According to r2SCAN+rVV10 with HSE06 band edges, a NdPt₂(111) (Fd3̄m)/Ta₂O₅(100) (C2/c) Schottky contact (remark: this method failed a lab check: a barrier's change between two metals on one substrate; 4f levels left out) has a Schottky barrier to the conduction band of 0.53 eV and a Schottky barrier to the valence band of 4.16 eV.